DFT results

We ran ensemble Monte Carlo (on r2SCAN's valleys corrected by HSE06) on Cu3PSe3S (Cm) and found that its electron drift velocity at 100 kV/cm is 0.55 10⁷ cm/s.